Simulation summary

Q: What does r2SCAN+SOC give for holes in the valence band of Cd2ZnSe3 (Imm2)?
A: The S at carrier concentration 1e+18 cm⁻³ and T = 900 K is 674 uV/K, the S at carrier concentration 1e+19 cm⁻³ and T = 900 K is 480 uV/K, the S at carrier concentration 1e+20 cm⁻³ and T = 900 K is 289 uV/K and the S at carrier concentration 1e+21 cm⁻³ and T = 900 K is 134 uV/K.

Q: What does r2SCAN+SOC give for electrons in Ge2TeSe (Pmc21) (remark: The undoped crystal's own electrons and holes change the coefficient by 10 μV/K or more up to 10¹⁹ per cm³ at 600 K and up to 10²⁰ at 900 K, and the second set's often at heavier doping and lower temperature too. Those values, of which some even have their sign reversed, hang on the gap, and on giving electrons and holes the same relaxation time. r2SCAN usually makes a gap too narrow. HSE06 gives these bands a gap of 0.36 eV)?
A: The S at carrier concentration 1e+18 cm⁻³ and T = 900 K is 50 uV/K, the S at carrier concentration 1e+20 cm⁻³ and T = 900 K is -201 uV/K and the S at carrier concentration 1e+21 cm⁻³ and T = 900 K is -103 uV/K.

Task: estimate the HSE06+SOC result for holes in the valence band of Ba2HfSe4 (I4/mmm).
Answer: S at carrier concentration 1e+18 cm⁻³ and T = 900 K 630 uV/K, S at carrier concentration 1e+19 cm⁻³ and T = 900 K 553 uV/K, S at carrier concentration 1e+20 cm⁻³ and T = 900 K 357 uV/K and S at carrier concentration 1e+21 cm⁻³ and T = 900 K 169 uV/K

Q: What does r2SCAN+SOC give for electrons in La2PtO4 (Cmce) (remark: The undoped crystal's own electrons and holes change the coefficient by 10 μV/K or more up to 10¹⁸ per cm³ at 600 K and up to 10¹⁹ at 900 K, and the second set's often at heavier doping and lower temperature too. Those values hang on the gap, and on giving electrons and holes the same relaxation time. r2SCAN usually makes a gap too narrow. HSE06 gives these bands a gap of 1.76 eV)?
A: The S at carrier concentration 1e+18 cm⁻³ and T = 900 K is -154 uV/K, the S at carrier concentration 1e+19 cm⁻³ and T = 900 K is -307 uV/K, the S at carrier concentration 1e+20 cm⁻³ and T = 900 K is -332 uV/K and the S at carrier concentration 1e+21 cm⁻³ and T = 900 K is -130 uV/K.

Q: What does HSE06+SOC give for electrons in the conduction band of InSbTe2 (R3m)?
A: The S at carrier concentration 1e+20 cm⁻³ and T = 900 K is -91 uV/K and the S at carrier concentration 1e+21 cm⁻³ and T = 900 K is -105 uV/K.

Q: What does HSE06+SOC give for electrons in LiGa(NH2)4 (P21)?
A: The S at carrier concentration 1e+18 cm⁻³ and T = 900 K is -541 uV/K, the S at carrier concentration 1e+19 cm⁻³ and T = 900 K is -344 uV/K and the S at carrier concentration 1e+20 cm⁻³ and T = 900 K is -161 uV/K.

Task: estimate the r2SCAN+SOC result for electrons in the conduction band of LaAg2BiS4 (P2/m) (remark: The undoped crystal's own electrons and holes change the coefficient by 10 μV/K or more up to 10¹⁹ per cm³ at 900 K, and the second set's often at heavier doping and lower temperature too. Those values hang on the gap, and on giving electrons and holes the same relaxation time. r2SCAN usually makes a gap too narrow. HSE06 gives these bands a gap of 1.05 eV).
Answer: S at carrier concentration 1e+18 cm⁻³ and T = 900 K -171 uV/K, S at carrier concentration 1e+19 cm⁻³ and T = 900 K -404 uV/K, S at carrier concentration 1e+20 cm⁻³ and T = 900 K -234 uV/K and S at carrier concentration 1e+21 cm⁻³ and T = 900 K -80 uV/K

Task: estimate the r2SCAN+SOC result for electrons in MgIn2Te2Se2 (C2).
Answer: S at carrier concentration 1e+18 cm⁻³ and T = 900 K -458 uV/K, S at carrier concentration 1e+19 cm⁻³ and T = 900 K -270 uV/K and S at carrier concentration 1e+20 cm⁻³ and T = 900 K -143 uV/K

Q: What does r2SCAN+SOC give for holes in chalcopyrite CdGeP2 (I-42d)?
A: The S at carrier concentration 1e+18 cm⁻³ and T = 900 K is 659 uV/K, the S at carrier concentration 1e+19 cm⁻³ and T = 900 K is 463 uV/K, the S at carrier concentration 1e+20 cm⁻³ and T = 900 K is 279 uV/K and the S at carrier concentration 1e+21 cm⁻³ and T = 900 K is 131 uV/K.

Task: estimate the HSE06+SOC result for electrons in the conduction band of CaSn4Te5 (I4/mmm).
Answer: S at carrier concentration 1e+18 cm⁻³ and T = 900 K 65 uV/K, S at carrier concentration 1e+19 cm⁻³ and T = 900 K -187 uV/K, S at carrier concentration 1e+20 cm⁻³ and T = 900 K -221 uV/K and S at carrier concentration 1e+21 cm⁻³ and T = 900 K -126 uV/K

Task: estimate the r2SCAN+SOC result for holes in Ag3TaTe4 (P-43m).
Answer: S at carrier concentration 1e+18 cm⁻³ and T = 900 K 649 uV/K, S at carrier concentration 1e+19 cm⁻³ and T = 900 K 454 uV/K, S at carrier concentration 1e+20 cm⁻³ and T = 900 K 264 uV/K and S at carrier concentration 1e+21 cm⁻³ and T = 900 K 104 uV/K

Q: What does r2SCAN+SOC give for electrons in the conduction band of paradamite (Zn2(AsO4)(OH))?
A: The S at carrier concentration 1e+18 cm⁻³ and T = 900 K is -506 uV/K, the S at carrier concentration 1e+19 cm⁻³ and T = 900 K is -311 uV/K and the S at carrier concentration 1e+20 cm⁻³ and T = 900 K is -134 uV/K.

Task: estimate the HSE06+SOC result for electrons in the conduction band of sodium cadmium sulfate (Na2Cd(SO4)2) (C2/c).
Answer: S at carrier concentration 1e+18 cm⁻³ and T = 900 K -563 uV/K, S at carrier concentration 1e+19 cm⁻³ and T = 900 K -366 uV/K and S at carrier concentration 1e+20 cm⁻³ and T = 900 K -180 uV/K

Task: estimate the HSE06+SOC result for electrons in antifluorite Rb2O (Fm-3m).
Answer: S at carrier concentration 1e+18 cm⁻³ and T = 900 K -509 uV/K, S at carrier concentration 1e+19 cm⁻³ and T = 900 K -313 uV/K and S at carrier concentration 1e+20 cm⁻³ and T = 900 K -136 uV/K

Task: estimate the HSE06+SOC result for holes in the valence band of vanadia (V2O5) (Cmcm).
Answer: S at carrier concentration 1e+18 cm⁻³ and T = 900 K 868 uV/K, S at carrier concentration 1e+19 cm⁻³ and T = 900 K 670 uV/K, S at carrier concentration 1e+20 cm⁻³ and T = 900 K 472 uV/K and S at carrier concentration 1e+21 cm⁻³ and T = 900 K 272 uV/K

Q: What does HSE06+SOC give for electrons in the conduction band of cesium metaphosphate (CsPO3) (Pnma)?
A: The S at carrier concentration 1e+18 cm⁻³ and T = 900 K is -542 uV/K, the S at carrier concentration 1e+19 cm⁻³ and T = 900 K is -345 uV/K and the S at carrier concentration 1e+20 cm⁻³ and T = 900 K is -162 uV/K.

Q: What does HSE06+SOC give for electrons in the conduction band of BaPd2S4 (P21/m)?
A: The S at carrier concentration 1e+18 cm⁻³ and T = 900 K is -625 uV/K, the S at carrier concentration 1e+19 cm⁻³ and T = 900 K is -427 uV/K, the S at carrier concentration 1e+20 cm⁻³ and T = 900 K is -235 uV/K and the S at carrier concentration 1e+21 cm⁻³ and T = 900 K is -82 uV/K.

Q: What does r2SCAN+SOC give for electrons in the conduction band of Ba2CdB6O12 (R-3)?
A: The S at carrier concentration 1e+18 cm⁻³ and T = 900 K is -564 uV/K, the S at carrier concentration 1e+19 cm⁻³ and T = 900 K is -366 uV/K and the S at carrier concentration 1e+20 cm⁻³ and T = 900 K is -180 uV/K.

Q: What does r2SCAN+SOC give for holes in the valence band of BaP3 (P21/c)?
A: The S at carrier concentration 1e+18 cm⁻³ and T = 900 K is 758 uV/K, the S at carrier concentration 1e+19 cm⁻³ and T = 900 K is 562 uV/K, the S at carrier concentration 1e+20 cm⁻³ and T = 900 K is 364 uV/K and the S at carrier concentration 1e+21 cm⁻³ and T = 900 K is 165 uV/K.

Task: estimate the HSE06+SOC result for holes in the valence band of BaSiN2 (Cmce).
Answer: S at carrier concentration 1e+18 cm⁻³ and T = 900 K 745 uV/K, S at carrier concentration 1e+19 cm⁻³ and T = 900 K 547 uV/K, S at carrier concentration 1e+20 cm⁻³ and T = 900 K 352 uV/K and S at carrier concentration 1e+21 cm⁻³ and T = 900 K 172 uV/K

Q: What does r2SCAN+SOC give for holes in the valence band of clinopyroxene magnesium metagermanate?
A: The S at carrier concentration 1e+18 cm⁻³ and T = 900 K is 792 uV/K, the S at carrier concentration 1e+19 cm⁻³ and T = 900 K is 593 uV/K, the S at carrier concentration 1e+20 cm⁻³ and T = 900 K is 395 uV/K and the S at carrier concentration 1e+21 cm⁻³ and T = 900 K is 199 uV/K.

Q: What does r2SCAN+SOC give for electrons in ThAgPO (P4/nmm) (remark: The undoped crystal's own electrons and holes change the coefficient by 10 μV/K or more up to 10¹⁸ per cm³ at 300 K, up to 10¹⁹ at 600 K and up to 10¹⁹ at 900 K, and the second set's often at heavier doping and lower temperature too. Those values hang on the gap, and on giving electrons and holes the same relaxation time. r2SCAN usually makes a gap too narrow. HSE06 gives these bands a gap of 0.30 eV)?
A: The S at carrier concentration 1e+18 cm⁻³ and T = 900 K is -15 uV/K, the S at carrier concentration 1e+19 cm⁻³ and T = 900 K is -81 uV/K and the S at carrier concentration 1e+20 cm⁻³ and T = 900 K is -114 uV/K.

Q: What does HSE06+SOC give for holes in the valence band of BiAs2S4 (P1)?
A: The S at carrier concentration 1e+18 cm⁻³ and T = 900 K is 696 uV/K, the S at carrier concentration 1e+19 cm⁻³ and T = 900 K is 506 uV/K, the S at carrier concentration 1e+20 cm⁻³ and T = 900 K is 310 uV/K and the S at carrier concentration 1e+21 cm⁻³ and T = 900 K is 124 uV/K.

Q: What does HSE06+SOC give for electrons in the conduction band of RbPaF6 (Cmme) (remark: The electrons are so heavy that they may hop rather than move in bands, which the calculation assumes)?
A: The S at carrier concentration 1e+18 cm⁻³ and T = 900 K is -804 uV/K, the S at carrier concentration 1e+19 cm⁻³ and T = 900 K is -606 uV/K, the S at carrier concentration 1e+20 cm⁻³ and T = 900 K is -407 uV/K and the S at carrier concentration 1e+21 cm⁻³ and T = 900 K is -202 uV/K.